ZrPt2SSe5 (P3m1) | PBEsol (remark: doubtful: it includes the strain energy of another functional's geometry) | ΔHf: -0.71 eV/atom
Al5As3Se3 (Pmm2) | r2SCAN shifted to the HSE06 gap | computed energy difference ΔE (absorption onset minus band gap): 1.05 eV | photon energy at which the direct absorption coefficient reaches 10 μm⁻¹: 3.89 eV | α_dir(589 nm): 0.0086 per μm | η_max of an ideal 0.5 μm thick solar cell (direct transitions only): 3.9 %
trigonal Te (No. 152), [0001]–[1-100] shear strain: +1.5% | HSE06 | computed smallest direct gap: 1.043 eV | energy difference ΔE with respect to the unstrained lattice: 0.624 meV per atom | shear component of the stress tensor: 0.416 GPa [lab value: unstrained Te (hexagonal, P3121): band gap = 0.33 eV]
orthorhombic Ru2Pd3Sb5 (No. 19), spin-restricted | r2SCAN+rVV10 | ΔHf: -0.32 eV/atom
1T-HfS2, under biaxial strain of +1.5% in the (0001) plane, other dimensions fixed | G0W0+BSE | binding energy of the lowest zero-momentum exciton: 0.283 eV | energy of the lowest optically active exciton: 2.781 eV | refractive index at λ = 589 nm from the Bethe–Salpeter equation: 3.107 [lab value: unstrained HfS2 (P-3m1): refractive index = 2.49]
monoclinic Co2Rh3Pt4 (No. 12) | r2SCAN | volume magnetization μ0M: 0.78 T | spin polarization at EF: -13 %
orthorhombic BaSi2O2N2 (No. 60), K(Ba) | r2SCAN with HSE06 band edges (remark: further charges may be stable) | number of unpaired electrons in the 0 charge state: 1 | number of unpaired electrons in the -1 charge state: 0.00
boron arsenide (110)/scandium tantalate (010) | r2SCAN+rVV10 | work of separation (WoS): 0.446 J/m² | smallest cross-interface atomic separation: 1.46 Å | interface dipole: 1.81 eV
rhombohedral Al3O3(PO4) (No. 160) | r2SCAN shifted to the HSE06 gap | photon energy at which the direct absorption coefficient reaches 1 μm⁻¹: 7.81 eV | computed energy difference ΔE (absorption onset minus band gap): 0.40 eV | photon energy at which the direct absorption coefficient reaches 10 μm⁻¹: 8.78 eV | α_dir(589 nm): 0.00 per μm | η_max of an ideal 0.5 μm thick solar cell (direct transitions only): 0.0 %
titanium hafnium oxide glass (Ti0.77Hf0.23O2) | r2SCAN+rVV10 (remark: a learned potential made the glass; this method failed its lab check; its conductivities tend to be low) | κ at 300 K in the Allen-Feldman model: 1.06 W/m·K | 300 K thermal diffusivity: 0.397 mm²/s
Fe4CoTl5 (P4/mmm) | SevenNet-l3i5 (machine-learned potential) | elastic tensor component C44: 37.35 GPa | Poisson's ratio νH in the Hill approximation: 0.434
tetragonal Li5La5Si4N12 (No. 117) | r2SCAN | electric field gradient Vzz at Si: -2.03 ×10²¹ V/m² | asymmetry parameter of the electric field gradient at Si: 0.43
monoclinic ZnTiF6 (No. 12) | LDA | ΔHf: -3.21 eV/atom
Cd0.5Mn0.5Se (F-43m), random alloy | r2SCAN+rVV10 | E_mix: 7.0 meV per atom | enthalpic interaction parameter: 0.056 eV per shared site | net spin moment ms: 0.00 μB per atom | crystal density: 5.10 g/cm^3 | excess volume over the linear Vegard interpolation between end members: 0.2 %
hexagonal YScCSe (No. 187) | r2SCAN | nearest-neighbour Sc–C distance: 2.42 Å | nearest-neighbour Y–C distance: 2.49 Å | nearest-neighbour Sc–Se distance: 2.79 Å | nearest-neighbour Y–Se distance: 2.91 Å
SbAs3O4F4 (P1) | HSE06+D3(BJ) (remark: doubtful: it includes the strain energy of another functional's geometry) | excess enthalpy over a mechanical mixture of P21 AsOF and P21 SbOF: -0.375 meV per atom
tetragonal Y2ZrP3 (No. 139) | r2SCAN | elastic tensor component C33: 253.7 GPa | elastic tensor component C44: 56.90 GPa | Poisson's ratio νH in the Hill approximation: 0.217 | longitudinal sound speed in the polycrystalline material: 6.553 km s⁻¹ | polycrystalline transverse sound velocity: 3.939 km s⁻¹ | Debye temperature ΘD from the average sound velocity: 468.6 K
triclinic ordered CsBeBr1.5Cl1.5 (No. 1) | PBEsol (remark: doubtful) | hole effective mass (harmonic mean over directions): 3.746 m_0
cubic Mg3N2 (No. 206) | r2SCAN | VBM shift per unit temperature at 300 K excluding lattice expansion: 0.20 meV/K | ZPR_v at fixed lattice constants: 194 meV | VBM renormalization at 300 K without thermal expansion: 223 meV
Na2TlAsO4 (I-42m), on the lattice of Na2TlPO4 | r2SCAN | effective mass of electrons: 0.71 m_0
orthorhombic Ti4N3 (No. 65), Ti(i)×, 28-atom supercell | LDA | D(E) averaged from about 0.4 eV below to about 0.4 eV above EF: 0.495 states/eV per atom
Sc4Ag2ZnAl (R-3m) | PBEsol (remark: without LO-TO splitting) | highest-frequency Γ mode without LO–TO splitting: 280 1/cm
C18H22CoN4O16 (P-1) | r2SCAN+rVV10 | ΔHf: -0.37 eV/atom
monoclinic Bi2CuSbO6 (No. 14), N(O), on the 4e position, fractional coordinates 0.36, 0.05, 0.23 | HSE06 (remark: further charges may be stable) | transition level ε(0/−) measured from the VBM: 0.56 eV | transition level ε(0/−) measured down from the CBM: 2.32 eV
MgCd5Te6 (P2), P substituting for Te (next to 4 Cd), 1 in 12 | r2SCAN | computed widest band gap in the vicinity of the Fermi level: 1.480 eV | computed energy gap between occupied and unoccupied states: 0.000 eV
rhombohedral Sn3PS4F3 (No. 146) | r2SCAN | largest phonon frequency in the Brillouin zone: 565 1/cm | highest zone-centre LO frequency: 561 1/cm | mean vibrational frequency: 210 1/cm | first-moment Debye temperature: 402 K | width of the largest phonon bandgap: 72 1/cm | energy of zero-point lattice vibrations: 39.0 meV per atom
rhombohedral Al7P2As3Sb2 (No. 160) | r2SCAN (remark: without LO-TO splitting) | highest-frequency Γ mode without LO–TO splitting: 447 1/cm
monoclinic SrSnSe2 (No. 14) | r2SCAN+rVV10 | nearest-neighbour Sn–Se distance: 2.73 Å | nearest-neighbour Sr–Se distance: 3.11 Å
hafnon (HfSiO4), F(O)-V(Si) complex | PBE0 (remark: the host may rearrange around F_O–v_Si(0); F_O–v_Si can rearrange into a lower defect) | transition level ε(0/3−) measured from the VBM: 3.18 eV
monoclinic Ca2YScS4 (No. 10) | r2SCAN | spectral position of the reflectivity minimum: 480 nm | reflectance R(λ_dip): 5 %
cubic TmNiSb (No. 216), for T = 600 K | r2SCAN | ω at 50% κph accumulation: 67 1/cm | ω at 90% κph accumulation: 146 1/cm
C14H8Ag2N8 (P-1) | r2SCAN+rVV10 | shear modulus of elasticity: 8.4 GPa | modulus of elasticity in tension: 22.3 GPa | Poisson's ratio ν: 0.34 | crystal density: 2.42 g/cm^3 | bulk modulus −V(∂P/∂V): 13.7 GPa | universal elastic anisotropy index: 9.9